{"compound": "tetragonal Cu₂CoSrO₄", "space_group": "P4/mmm, No. 123", "method": "PBEsol", "remark": "another spin order may be lower", "net moment per formula unit [μB]": 1.65}